Formula  Space group  Theory  Result
ScCoTiSi2  No. 12  PET-OMat-S (machine-learned potential)  volume of the conventional unit cell 299.5 Å³; number of atoms in the cell 20; volume per atom 14.98 Å³
CaScSe2  No. 123  DFT (PBEsol)  unit cell volume (4 atoms) 88.08 Å³
Cr2SiO8  No. 147  r2SCAN+rVV10  conventional cell volume (Z = 1) 136.4 Å³; volume per atom 12.40 Å³
ScGaN2  No. 156  r2SCAN meta-GGA  unit-cell volume 51.95 Å³; number of formula units Z 1; volume per atom 12.99 Å³
Co7Al  No. 225  PET-OMat-S (machine-learned potential)  volume of the unit cell (32 atoms) 354.1 Å³
Y2IrNi  Amm2  DFT (PBEsol)  cell volume V (Z = 2) 161.6 Å³; volume per atom 20.20 Å³
HfV5  No. 65  DFT (PBEsol)  unit cell volume (Z = 2) 172.0 Å³
ScGaAlN3  No. 107  DFT (PBEsol)  volume of the conventional unit cell 116.8 Å³; number of atoms in the cell 12